First-principles data

- Te substituting for Ge at the interface between GaAs and the Ge(001) substrate, incorporated dose: 0.78x10^14 at/cm2: r²SCAN ΔE_seg (bulk Ge → interface) -0.24 eV
- Pd in place of W at the interface of WSi2(110) on Si(111), 1.95×10¹⁴ per cm²: HSE06 (remark: another sort of site lies lower; the contact is strongly strained; an idealized interface; the same calculation in r2SCAN failed its lab check) interfacial segregation energy relative to bulk WSi2 -1.28 eV
- Te in place of Si at the interface of C54-TiSi2(010) on Si(001), 1.35×10¹⁴ per cm²: HSE06 (remark: a nearly equal site gives another shift; the contact is strongly strained; an idealized interface; the same calculation in r2SCAN failed its lab check) ΔE_seg (bulk Si → interface) -2.26 eV, segregation energy from bulk C54-TiSi2 -0.70 eV, partition energy E_part, TiSi2 (C54) vs. silicon, positive if the dopant prefers Si -1.56 eV